Task: estimate the an optimally tuned hybrid (PBE-based) result for orthorhombic magnesium germanium nitride.
Answer: tuned short-range exact-exchange mixing parameter 24.5 % and spatial spread of the Wannier orbital on which the hybrid functional is tuned 1.35 Å²